LiS8 in P-1, #2, under 6 GPa pressure by r2SCAN+D3(BJ) (remark: without LO-TO splitting) => highest phonon wavenumber at q = 0 (without LO–TO splitting) 735 cm^-1
NaInO2 in I-42d by r2SCAN (remark: without LO-TO splitting) => highest phonon wavenumber at q = 0 (without LO–TO splitting) 618 cm^-1